DFT results

* La3CoSn7 (Amm2), (001) surface, no spin: r²SCAN+rVV10 specific surface energy 0.9 J/m^2
* Y2Au4Ga3Ge (P-4m2): DFT (r2SCAN) σ_abs/V for a small spherical nanoparticle in water at λ = 400–700 nm 20 μm²/μm³, σ_abs/V for a small spherical nanoparticle in water at λ = 700–1350 nm 5.8 μm²/μm³